{"formula": "beta-manganese(II) pyrovanadate", "sg": "C2/m, no. 12", "xc": "r2SCAN+U", "total magnetic moment per atom [μB per atom]": 0.91}
{"formula": "BaHgGe2Se6", "sg": "P1, no. 1", "xc": "HSE", "computed band gap [eV]": 2.32}
{"formula": "NaYSiSe4", "sg": "P21, no. 4", "xc": "r2SCAN+rVV10", "density [g cm⁻³]": 4.30, "energy relative to competing phases [meV per atom]": 15, "cohesion energy [eV/atom]": 4.36}
{"formula": "MnSbO2(OH)", "sg": "Cc, no. 9", "xc": "r2SCAN+U", "maximum on-site magnetic moment [Bohr magnetons]": 4.12, "saturation magnetization [T]": 0.00, "energy change from FM to the most stable non-FM ordering [meV per magnetic atom]": -26}
{"formula": "AgBiAsI", "sg": "R3m, no. 160", "case": "on the lattice of AgBiPI", "xc": "PBE+D3(BJ)", "average nearest-neighbor distance [Å]": 2.832, "As-site bond length averaged over the 6 nearest neighbours [Å]": 2.805}
{"formula": "BaNi2Si", "sg": "Pmmn, no. 59", "xc": "anisotropic Eliashberg theory in PBEsol", "T_c obtained by solving the anisotropic Eliashberg equations [K]": 0.0}
{"formula": "HfTiSe2Te2", "sg": "Pm", "case": "sheet, 2 layers", "xc": "r2SCAN+D3(BJ)", "cleaving energy [J/m2]": 0.38}
{"formula": "Nb-doped (10^19.2 cm⁻³) WSe2 alloyed with 30% WS2 and grown at 650 °C with an anion share of 0.7", "xc": "r2SCAN", "remark": "in holes, at the solubility limit", "log10 of the doping limit in cm⁻³": 20.67}
{"formula": "CsBi5Te8", "sg": "C2/m", "xc": "r²SCAN", "high-frequency dielectric constant ε_∞": 15.71}
{"formula": "Al4Se3S", "sg": "P3m1, no. 156", "xc": "GGA-PBE", "hole eff. mass (directional harmonic avg.) [m_e]": 0.465}
{"formula": "zinc-blende CdSe", "sg": "F-43m", "xc": "r²SCAN", "total magnetic moment per atom [μB per atom]": 0.00}
{"formula": "1T-platinum(IV) selenide", "sg": "P-3m1, no. 164", "case": "niobium-for-platinum substitution, 1 in 9", "xc": "rev-vdW-DF2", "substitution energy E_sub [eV]": -0.35}
{"formula": "K4Pt5In3", "sg": "Amm2, no. 38", "xc": "r²SCAN", "density [g cm⁻³]": 9.03, "energy relative to competing phases [meV per atom]": 68, "cohesion energy [eV/atom]": 3.57, "total DOS at the Fermi energy [per eV per atom]": 0.43}
{"formula": "TaN", "sg": "C2/m", "case": "no spin", "experimental value": "TaN (phase not stated): formation enthalpy = -58.2 kcal/mol, or -1.26 eV/atom (298 K)", "xc": "r²SCAN", "ΔH_f [eV/atom]": -1.22}
{"formula": "TiGeSi4N8", "sg": "Pm, no. 6", "xc": "GFN1-xTB (tight binding)", "remark": "doubtful", "average electron effective mass [m_e]": 4.32}
{"formula": "antimony selenide bromide", "sg": "Pnma, no. 62", "xc": "optB86b-vdW", "volume [A^3/atom]": 31.2}
{"formula": "zinc-blende ZnS", "sg": "F-43m, no. 216", "case": "+0.8% biaxial strain in the (001) plane", "experimental value": "unstrained ZnS (zincblende, F-43m): electron mass = 0.34 m_e (average mass at zone centre)", "xc": "revPBE+D3(BJ)", "average electron effective mass [m_e]": 0.18}
{"formula": "spinel Lu2CdSe4", "case": "+1.5% biaxial strain in the (110) plane, other dimensions held", "xc": "GGA-PBEsol", "hole eff. mass (directional harmonic avg.) [m_e]": 0.273, "energy difference ΔE with respect to the unstrained lattice [meV per atom]": 4.747, "⟨σ_∥⟩ (tension positive) [GPa]": 1.949}
{"formula": "CuZnSe2", "sg": "I-42d", "xc": "PBEsol with the coupling to phonons", "electronic heat capacity coefficient γ_el [mJ/(mol K²)]": 10.59}
{"formula": "ThZnBiN", "sg": "P4/nmm", "xc": "HSE", "computed E_g (direct) [eV]": 0.48}
{"formula": "Mg2NiAgSb2", "sg": "P-4m2", "xc": "DFT-LDA", "computed band gap [eV]": 0.00}
{"formula": "barium titanium selenide", "sg": "P63mc, no. 186", "xc": "r2SCAN+rVV10", "ΔH_f [eV/atom]": -1.77}
{"formula": "BiInSe", "sg": "R-3m", "xc": "r²SCAN", "density [g cm⁻³]": 6.50, "cohesion energy [eV/atom]": 2.82, "total DOS at the Fermi energy [per eV per atom]": 0.06}
{"formula": "LaAlSi", "sg": "I41md", "xc": "r²SCAN", "density [g cm⁻³]": 4.67, "cohesion energy [eV/atom]": 4.81, "total DOS at the Fermi energy [per eV per atom]": 0.11}